Calculated properties

[r²SCAN+rVV10] Sr₅PtSe₄ (space group R-3m, #166): net magnetic moment = 0.00 μB/formula unit